First-principles data

| Compound | Symmetry | Theory | Result |
|---|---|---|---|
| rhombohedral C₂₁H₃₀AgF₆Sb | R3, #146 | r2SCAN+rVV10 | unit-cell volume (hexagonal axes) 1533 Å³; number of formula units Z 3 |
| CuPt-ordered GaAlAs₂ | R3m, #160 | PW91 | unit cell volume (hexagonal axes) 284.3 Å³; number of atoms in the cell 12; volume per atom 23.69 Å³ |
| Sc2Zr2Fe2Si3Ge | Cm | r2SCAN | cell volume V 323.6 Å³; number of atoms in the cell 20; volume per atom 16.18 Å³ |
| hexagonal Ni25 Pr4 | P6₃/mmc, #194 | r2SCAN | conventional cell volume 765.0 Å³; number of formula units Z 2 |
| Zn3AsTe2 | Cc | r2SCAN | unit cell volume 626.9 Å³; number of formula units Z 4 |
| orthorhombic Fe1 Ge1 O1 | Amm2, #38 | r2SCAN | volume of the conventional unit cell (12 atoms) 157.6 Å³; volume per atom 13.13 Å³ |
| orthorhombic C1 N2 Nb3 | Amm2, #38 | r2SCAN | unit cell volume (Z = 2) 140.7 Å³; volume per atom 11.72 Å³ |
| rhombohedral Mg1 O2 Zn1 | R3̄m, #166 | CHGNet 0.3.0 (machine-learned potential) | unit-cell volume (hexagonal axes) 237.5 Å³; number of formula units Z 6 |
| monoclinic Au1 Na2 Np1 O6 | C2/m, #12 | r2SCAN | cell volume (20 atoms) 283.4 Å³ |
| rhombohedral Al2 Ga1 In1 Se6 | R3, #146 | PBEsol | conventional cell volume (hexagonal axes) 655.0 Å³; number of formula units Z 3 |
| rhombohedral thallium arsenic selenide (Tl₃AsSe₃) | R3m, #160 | r2SCAN+rVV10 | unit cell volume (hexagonal axes) 604.0 Å³; number of atoms in the cell 21; volume per atom 28.76 Å³ |
| Fe6CoGe | C2/m | MACE-MPA-0 (machine-learned potential) | unit cell volume (Z = 2) 190.8 Å³ |